DFT results

DFT-LDA predicts that CaC2N2Se2 (C2/c) has a volume of the unit cell of 475.0 Å³, a number of atoms in the cell of 28 and a volume per atom of 16.96 Å³.